Computed values

We ran r²SCAN+D3(BJ) on P substituting for S (site 3 of 4) in TaMo3S8 in P-6m2 (1 in 24) and found that its lattice constant a is 3.218 Å, its c is 24.35 Å, its mean dopant-site bond length (CN = 3) is 2.408 Å and its relative variation of the volume per atom is -0.284 %.
When Ti2CrN3 in P-3m1 is calculated with PBEsol, the lattice constant a is 2.970 Å and the c is 7.059 Å.
We ran r2SCAN on B substituting for C in C in Fd-3m (1 in 32) and found that its lattice constant a is 3.575 Å, its mean dopant-site bond length (CN = 4) is 1.590 Å and its relative variation of the volume per atom is 0.971 %.
We ran r2SCAN on hexagonal niobium diboride and found that its lattice constant a is 3.103 Å, its c is 3.320 Å, its crystallographic density D_x is 6.871 g/cm³ and its average nearest-neighbor distance ⟨d_NN⟩ is 2.008 Å. In experiments on it, a = 3.086 Å (hexagonal) and the density is 6.8 g/cm³ (hexagonal, 298 K).